Computed values

formula; symmetry; theory; result
orthorhombic Cs2BeCrSe4; Fddd; r2SCAN + spin-orbit coupling; "orbital moments (spins along b, Cr) -0.003 μB; orbital moments (spins along c, Cr) -0.005 μB"
Hf6CrTe2; P-62m; r2SCAN + spin-orbit coupling; "orbital moments (spins along c, Cr) -0.088 μB; orbital moments (spins along [120], Cr) -0.097 μB"
orthorhombic Ti6Co2Ni; Fmmm; r2SCAN + spin-orbit coupling; "orbital moments (spins along c, Co) 0.038 μB; orbital moments (spins along c, Ni) 0.022 μB; orbital moments (spins along a, Co) 0.038 μB"
cubic ZnMnCr4Te8; F-43m; r2SCAN + spin-orbit coupling; "orbital moments (spins along a, Mn) 0.029 μB; orbital moments (spins along a, Cr) 0.017 μB"
tetragonal ScMgHfFe; P4mm; r2SCAN + spin-orbit coupling; "orbital moments (spins along c, Sc) -0.002 μB; orbital moments (spins along c, Fe) 0.034 μB; orbital moments (spins along a, Sc) -0.001 μB"
monoclinic VSb2F8; C2/c; r2SCAN + spin-orbit coupling; orbital moments (spins along b, V) -0.029 μB
rhombohedral Nb2Mn3Ge; R-3m; r2SCAN + spin-orbit coupling; orbital moments (spins along a, Nb) -0.002 μB
TiFe2Pd6; Fmmm; r2SCAN + spin-orbit coupling; "orbital moments (spins along b, Ti) -0.007 μB; orbital moments (spins along c, Ti) -0.001 μB"
tetragonal Ta4FeGe3; I4/mcm; r2SCAN + spin-orbit coupling; "orbital moments (spins along c, Fe) 0.174 μB; orbital moments (spins along a, Ta) -0.008 μB; orbital moments (spins along a, Fe) 0.129 μB"
Mg2Co3Cu; R-3m; r2SCAN + spin-orbit coupling; "orbital moments (spins along c, Co) 0.084 μB; orbital moments (spins along a, Co) 0.074 μB"
tetragonal VZn; P4/mmm; r2SCAN + spin-orbit coupling; "orbital moments (spins along c, V) -0.022 μB; orbital moments (spins along a, V) -0.025 μB"
cubic HfNi4Ir; F-43m; r2SCAN + spin-orbit coupling; "orbital moments (spins along a, Hf) -0.006 μB; orbital moments (spins along a, Ni) 0.006 μB; orbital moments (spins along a, Ir) 0.085 μB"
tetragonal ScCo2Zn4; I4/mmm; r2SCAN + spin-orbit coupling; orbital moments (spins along [110], Co) 0.081 μB
V3RhIr2; P4/mmm; r2SCAN + spin-orbit coupling; "orbital moments (spins along c, Rh) 0.000 μB; orbital moments (spins along a, Rh) 0.007 μB; orbital moments (spins along a, Ir) 0.008 μB"
C18H14CuN8O8S2; P-1; r2SCAN + spin-orbit coupling; "orbital moments (spins along [1 −0.99 0.44], Cu) 0.021 μB; orbital moments (spins along [1 0.93 0.18], Cu) 0.025 μB"
orthorhombic Co2NiPd6; Fmmm; r2SCAN + spin-orbit coupling; "orbital moments (spins along b, Co) 0.091 μB; orbital moments (spins along b, Ni) 0.077 μB"
tetragonal CrFe2Pd9; P4/mmm; r2SCAN + spin-orbit coupling; orbital moments (spins along a, Fe) 0.060 μB